DFT results

rhombohedral Y8As3PTe3 (R-3m, #166) / r2SCAN+rVV10 / EFG tensor eigenvalue Vzz for As 1.46 ×10²¹ V/m² / η of the EFG at As 0.41 / As quadrupolar coupling constant CQ (absolute value) 11.0 MHz / highest nuclear quadrupole resonance frequency of arsenic 5.65 MHz / EFG tensor eigenvalue Vzz for P 0.19 ×10²¹ V/m² / η of the EFG at P 0.00
orthorhombic ScPd2 (Pnma, #62) / r²SCAN / formation energy per atom -0.91 eV per atom
tetragonal YZn2Ga2 (I4/mmm, #139), at 4.5 GPa / vdW-DF3-opt2 / average volume per atom 17.0 A^3/atom
orthorhombic FrY2CuS4 (Cmcm, #63) / r²SCAN / average QTAIM atomic volume of Fr 35.8 Å^3 / average QTAIM atomic volume of Y 15.0 Å^3 / average QTAIM atomic volume of Cu 13.5 Å^3 / average QTAIM atomic volume of S 29.7 Å^3
cubic GaSb (110)/monoclinic HfS3 (001) heterojunction / r2SCAN+rVV10 with HSE06 band edges / hole barrier from GaSb into HfS3 1.11 eV / electron barrier from HfS3 into GaSb -0.21 eV
trigonal Ga3PAsSb (P3m1, #156), on the lattice of In3PAsSb / PBEsol / lowest zone-center optical phonon frequency (negative if imaginary) 34.16 cm-1
rhombohedral In2S3 (R-3m, #166) / r²SCAN / formation energy per atom -0.73 eV per atom; vs measured: In2S3 (I41/amd): formation enthalpy -85 kcal/mol (298 K)
tetragonal BaFeRuP2 (I-4m2, #119) / r²SCAN / bulk modulus B 81 GPa
cubic Cu6AmO8Cl (Fm-3m, #225) / r²SCAN / net magnetization 0.38 μ_B/atom
monoclinic La3Y3P2As4 (C2, #5), +3% uniaxial strain along [010] / r²SCAN / average volume per atom 27.0 A^3/atom
orthorhombic CaSn3Se4 (Cmmm, #65) / r2SCAN+rVV10 / CIELAB lightness L* 74 / a* value -1 / CIELAB b* -1 / chroma (C*ab) 2
HfRhBi (F-43m) / HSE06 / calculated energy gap 0.76 eV
orthorhombic SrCa6Mg6 (Immm, #71) / r²SCAN / reflectivity at 450 nm 64 % / reflectivity at 550 nm 72 % / reflectivity at 633 nm 79 % / reflectivity at 650 nm 80 %
monoclinic Ba2YCu5S6 (C2/m, #12), free holes / HSE06 + SOC / (S²σ/τ)_max at T = 300 K subject to abs(S) ≥ 100 μV/K 5.8 ×10¹⁰ W/(m K² s)
C11b Zr2Pd, neutral vacant Zr site (VZr), Zr-rich / r²SCAN / ΔEf without atomic relaxation 3.20 eV
orthorhombic ScAu (Pnma, #62) / r²SCAN / EFG tensor eigenvalue Vzz for Sc 2.43 ×10²¹ V/m² / η of the EFG at Sc 0.73 / Sc quadrupolar coupling constant CQ (absolute value) 12.9 MHz / highest nuclear quadrupole resonance frequency of scandium 2.61 MHz